DFT results

At the r²SCAN+rVV10 level, a-Ge23Si29Se24S24 (remark: a learned potential made the glass) shows a site-averaged Ge Born charge of 0.97 e, a site-averaged S Born charge of -1.66 e, a site-averaged Se Born charge of -1.42 e and a site-averaged Si Born charge of 1.79 e. At the r²SCAN+rVV10 level, a-Si62N38 (2.821 g/cm3) (remark: a learned potential made the glass) shows a site-averaged N Born charge of -3.14 e and a site-averaged Si Born charge of 1.93 e.